| Compound | Symmetry | Method | Result |
|---|---|---|---|
| Zr$_{3}$Ir$_{2}$Cu | Cmmm, #65 | r²SCAN | unscreened plasma energy of free electrons 4.56 eV; least unscreened plasma energy over polarisations 4.30 eV; lowest plasmon 13.85 eV; plasmonic quality −ε1/ε2 at 633 nm 0.50; sunlight absorbed by an opaque piece 40 %; daylight through a 10 nm film 40 % |
| Y$_{3}$Pt$_{5}$ | Cmmm, #65 | r²SCAN | unscreened plasma energy of free electrons 4.27 eV; least unscreened plasma energy over polarisations 3.94 eV; lowest plasmon 12.53 eV; plasmonic quality −ε1/ε2 at 633 nm 0.31; sunlight absorbed by an opaque piece 41 %; daylight through a 10 nm film 26 % |
| MgRh5Zn6 | Immm | r²SCAN | unscreened plasma energy of free electrons 4.52 eV; least unscreened plasma energy over polarisations 4.19 eV; lowest plasmon 13.43 eV; plasmonic quality −ε1/ε2 at 633 nm 0.27; sunlight absorbed by an opaque piece 41 %; daylight through a 10 nm film 26 % |
| CaAu$_{2}$Zn$_{2}$Ga | P$\bar{3}$m1, #164 | r²SCAN | unscreened plasma energy of free electrons 6.91 eV; least unscreened plasma energy over polarisations 4.92 eV; lowest plasmon 11.62 eV; plasmonic quality −ε1/ε2 at 633 nm 0.75; sunlight absorbed by an opaque piece 27 % |
| LaAgC | C2/m, #12 | r²SCAN | unscreened plasma energy of free electrons 3.17 eV; least unscreened plasma energy over polarisations 2.41 eV; lowest plasmon 11.94 eV; plasmonic quality −ε1/ε2 at 633 nm 0.13; sunlight absorbed by an opaque piece 49 %; daylight through a 10 nm film 41 % |
| CaZnGa | Pnma, #62 | r²SCAN | unscreened plasma energy of free electrons 4.07 eV; least unscreened plasma energy over polarisations 3.50 eV; lowest plasmon 12.86 eV; sunlight absorbed by an opaque piece 42 %; daylight through a 10 nm film 19 %; width of hyperbolic range 0.00 eV |
| MnNiRhGe | I-4m2 | r²SCAN | unscreened plasma energy of free electrons 5.34 eV; least unscreened plasma energy over polarisations 4.20 eV; lowest plasmon 17.76 eV; sunlight absorbed by an opaque piece 44 %; daylight through a 10 nm film 25 %; width of hyperbolic range 0.00 eV |
| Sr$_{2}$Rh | Fm$\bar{3}$m, #225 | r²SCAN | unscreened plasma energy of free electrons 3.24 eV; lowest plasmon 0.74 eV; interband onset 0.94 eV; width of clear window above plasmon 0.20 eV; plasmonic quality −ε1/ε2 at 633 nm 0.29; sunlight absorbed by an opaque piece 50 % |
| CaPdSi | P2$_{1}$3, #198 | r²SCAN | unscreened plasma energy of free electrons 2.68 eV; lowest plasmon 12.55 eV; plasmonic quality −ε1/ε2 at 633 nm 0.06; sunlight absorbed by an opaque piece 44 %; daylight through a 10 nm film 26 %; mean interband ε2 from 800 to 2500 nm 34 |
| Mg$_{2}$In$_{8}$Sn | P4/mmm, #123 | r²SCAN | unscreened plasma energy of free electrons 7.24 eV; least unscreened plasma energy over polarisations 6.97 eV; lowest plasmon 11.42 eV; plasmonic quality −ε1/ε2 at 633 nm 1.8; sunlight absorbed by an opaque piece 13 %; daylight through a 10 nm film 14 % |
| Pt$_{3}$AgB | P$\bar{6}$m2, #187 | r²SCAN | unscreened plasma energy of free electrons 6.20 eV; least unscreened plasma energy over polarisations 5.29 eV; lowest plasmon 15.87 eV; plasmonic quality −ε1/ε2 at 633 nm 0.49; sunlight absorbed by an opaque piece 36 %; daylight through a 10 nm film 27 % |
| Ba3Cu2Sn4 | C2/m | r²SCAN | unscreened plasma energy of free electrons 2.62 eV; least unscreened plasma energy over polarisations 1.37 eV; lowest plasmon 10.43 eV; sunlight absorbed by an opaque piece 57 %; daylight through a 10 nm film 43 %; width of hyperbolic range 0.00 eV |